Calculated properties

hexagonal BFe₄Sc (P6/mmm, No. 191) was studied in r²SCAN (remark: metallic, and in good metals electrons carry most of the heat), where its ratio of bulk modulus to shear modulus equals 1.80, its longitudinal sound velocity vL equals 6.72 km s⁻¹, its vt equals 3.80 km s⁻¹, its Debye-averaged speed of sound equals 4.23 km s⁻¹, its characteristic Debye temperature Θ equals 544 K and its minimum phonon thermal conductivity equals 1.5 W/(m K). Within r²SCAN+rVV10, orthorhombic AsO₄P (Pnma, No. 62) is found to have a ratio of bulk modulus to shear modulus of 1.64, a longitudinal sound velocity vL of 4.60 km s⁻¹, a vt of 2.67 km s⁻¹, a Debye-averaged speed of sound of 2.96 km s⁻¹, a characteristic Debye temperature Θ of 381 K and a minimum phonon thermal conductivity of 1.0 W/(m K). hexagonal Rh₃Si₂Y (P6/mmm, No. 191) was studied in r²SCAN (remark: metallic, and in good metals electrons carry most of the heat), where its ratio of bulk modulus to shear modulus equals 1.74, its longitudinal sound velocity vL equals 6.53 km s⁻¹, its vt equals 3.73 km s⁻¹, its Debye-averaged speed of sound equals 4.14 km s⁻¹, its characteristic Debye temperature Θ equals 491 K and its minimum phonon thermal conductivity equals 1.2 W/(m K). Within r²SCAN+rVV10, SnGe4Te4Se (R3m) is found to have a ratio of bulk modulus to shear modulus of 1.42, a longitudinal sound velocity vL of 3.47 km s⁻¹, a vt of 2.09 km s⁻¹, a Debye-averaged speed of sound of 2.31 km s⁻¹, a characteristic Debye temperature Θ of 229 K and a minimum phonon thermal conductivity of 0.47 W/(m K). Within r²SCAN, NdPdSn (Pnma) (remark: metallic, and in good metals electrons carry most of the heat) is found to have a ratio of bulk modulus to shear modulus of 2.41, a longitudinal sound velocity vL of 4.02 km s⁻¹, a vt of 2.08 km s⁻¹, a Debye-averaged speed of sound of 2.33 km s⁻¹, a characteristic Debye temperature Θ of 242 K and a minimum phonon thermal conductivity of 0.55 W/(m K). tetragonal CCa₂ (P4/mmm, No. 123) was studied in r²SCAN (remark: metallic, and in good metals electrons carry most of the heat), where its ratio of bulk modulus to shear modulus equals 1.53, its longitudinal sound velocity vL equals 5.46 km s⁻¹, its vt equals 3.22 km s⁻¹, its Debye-averaged speed of sound equals 3.57 km s⁻¹, its characteristic Debye temperature Θ equals 349 K and its minimum phonon thermal conductivity equals 0.71 W/(m K). Within r²SCAN, tetragonal FeIrNiZn (I4̄m2, No. 119) (remark: metallic, and in good metals electrons carry most of the heat) is found to have a ratio of bulk modulus to shear modulus of 3.26, a longitudinal sound velocity vL of 4.90 km s⁻¹, a vt of 2.29 km s⁻¹, a Debye-averaged speed of sound of 2.57 km s⁻¹, a characteristic Debye temperature Θ of 329 K and a minimum phonon thermal conductivity of 0.97 W/(m K). Sc2Ru5AlSi2 (P4/mbm) was studied in r²SCAN (remark: metallic, and in good metals electrons carry most of the heat), where its ratio of bulk modulus to shear modulus equals 2.07, its longitudinal sound velocity vL equals 6.51 km s⁻¹, its vt equals 3.53 km s⁻¹, its Debye-averaged speed of sound equals 3.93 km s⁻¹, its characteristic Debye temperature Θ equals 477 K and its minimum phonon thermal conductivity equals 1.3 W/(m K). Within r²SCAN, CoRh2PtAl4 (R-3m) (remark: metallic, and in good metals electrons carry most of the heat) is found to have a ratio of bulk modulus to shear modulus of 2.01, a longitudinal sound velocity vL of 6.05 km s⁻¹, a vt of 3.31 km s⁻¹, a Debye-averaged speed of sound of 3.69 km s⁻¹, a characteristic Debye temperature Θ of 465 K and a minimum phonon thermal conductivity of 1.3 W/(m K). Within r²SCAN+rVV10, OsO4 (I-42m) is found to have a ratio of bulk modulus to shear modulus of 1.42, a longitudinal sound velocity vL of 2.34 km s⁻¹, a vt of 1.41 km s⁻¹, a Debye-averaged speed of sound of 1.56 km s⁻¹, a characteristic Debye temperature Θ of 188 K and a minimum phonon thermal conductivity of 0.47 W/(m K). tetragonal Mn₄Ta₅W (P4/mmm, No. 123) was studied in r²SCAN (remark: metallic, and in good metals electrons carry most of the heat), where its ratio of bulk modulus to shear modulus equals 2.33, its longitudinal sound velocity vL equals 5.19 km s⁻¹, its vt equals 2.71 km s⁻¹, its Debye-averaged speed of sound equals 3.03 km s⁻¹, its characteristic Debye temperature Θ equals 368 K and its minimum phonon thermal conductivity equals 0.98 W/(m K). BaRu2Sn2B (P4/mmm) was studied in r²SCAN (remark: metallic, and in good metals electrons carry most of the heat), where its ratio of bulk modulus to shear modulus equals 1.30, its longitudinal sound velocity vL equals 4.38 km s⁻¹, its vt equals 2.70 km s⁻¹, its Debye-averaged speed of sound equals 2.98 km s⁻¹, its characteristic Debye temperature Θ equals 324 K and its minimum phonon thermal conductivity equals 0.73 W/(m K). Within r²SCAN, ScFe6Si6 (P6/mmm) (remark: metallic, and in good metals electrons carry most of the heat) is found to have a ratio of bulk modulus to shear modulus of 1.41, a longitudinal sound velocity vL of 7.43 km s⁻¹, a vt of 4.48 km s⁻¹, a Debye-averaged speed of sound of 4.96 km s⁻¹, a characteristic Debye temperature Θ of 635 K and a minimum phonon thermal conductivity of 1.7 W/(m K). monoclinic Bi₂Sr (P2₁/m, No. 11) was studied in r²SCAN+rVV10 (remark: metallic, and in good metals electrons carry most of the heat), where its ratio of bulk modulus to shear modulus equals 1.66, its longitudinal sound velocity vL equals 2.66 km s⁻¹, its vt equals 1.54 km s⁻¹, its Debye-averaged speed of sound equals 1.71 km s⁻¹, its characteristic Debye temperature Θ equals 157 K and its minimum phonon thermal conductivity equals 0.31 W/(m K). Within r²SCAN, monoclinic Co₂Gd₃Ge₄ (C2/m, No. 12) (remark: metallic, and in good metals electrons carry most of the heat) is found to have a ratio of bulk modulus to shear modulus of 1.63, a longitudinal sound velocity vL of 4.51 km s⁻¹, a vt of 2.62 km s⁻¹, a Debye-averaged speed of sound of 2.91 km s⁻¹, a characteristic Debye temperature Θ of 323 K and a minimum phonon thermal conductivity of 0.76 W/(m K). Co3Ni5 (Pmm2) was studied in r²SCAN (remark: metallic, and in good metals electrons carry most of the heat), where its ratio of bulk modulus to shear modulus equals 2.59, its longitudinal sound velocity vL equals 6.05 km s⁻¹, its vt equals 3.05 km s⁻¹, its Debye-averaged speed of sound equals 3.42 km s⁻¹, its characteristic Debye temperature Θ equals 464 K and its minimum phonon thermal conductivity equals 1.4 W/(m K).